Computed values

According to r2SCAN+rVV10, harmonic, rocksalt yttrium monotelluride (YTe) (at: X) has a first phonon band gap edge ratio from r2SCAN (upper/lower, 1 when there is no gap) of 1.06, a zero-point energy (r2SCAN) of 20.4 meV per atom, a r2SCAN vibrational entropy at 298 K of 89.8 J/(mol K) and a frequency ω of the lowest phonon branch at q = X with the r2SCAN functional (imaginary values reported as negative) of 10 cm⁻¹.
According to r2SCAN, harmonic, CaNiH3 [Pm-3m] (at: R) has a first phonon band gap edge ratio from r2SCAN (upper/lower, 1 when there is no gap) of 2.69, a zero-point energy (r2SCAN) of 120.7 meV per atom, a r2SCAN vibrational entropy at 298 K of 64.5 J/(mol K), an octahedral rotation mode frequency (r2SCAN, negative means imaginary) of 695 cm⁻¹ and a lowest phonon frequency at the R point (r2SCAN, imaginary modes reported as negative) of 193 cm⁻¹.